Simulation summary

SevenNet-0 (machine-learned potential) gives tetragonal Li$_2$Ag$_4$ZnGa (space group No. 123) a cell volume of 129.1 Å³, a number of formula units Z of 1 and a volume per atom of 16.13 Å³.